Calculated properties

DFT (PBEsol) predicts that ordered AlSb0.6As0.4 (space group Cm) (remark: without LO-TO splitting) has a highest phonon wavenumber at q = 0 (without LO–TO splitting) of 342 cm⁻¹.
r2SCAN meta-GGA predicts that BiCaAsO6 (space group P312) (-1% biaxial strain in the (11-20) plane) (remark: without LO-TO splitting) has a highest phonon wavenumber at q = 0 (without LO–TO splitting) of 670 cm⁻¹.